Ca8Fe8La8Mn7O48V (P1, #1) by r²SCAN+U => magnetic moment per formula unit 60.0 μB
double perovskite MnMoO6Sr2 (P21/c, #14) by r²SCAN+U => net magnetic moment 0.00 μB per formula unit